Formula	Symmetry	Functional	Result
PtAg3	Pm-3m, #221	DFT (PBE)	unit cell volume 68.32 Å³; number of atoms in the cell 4
Ti3Co2IrAl6	Cmmm	DFT (r2SCAN)	unit-cell volume 337.7 Å³; number of atoms in the cell 24; volume per atom 14.07 Å³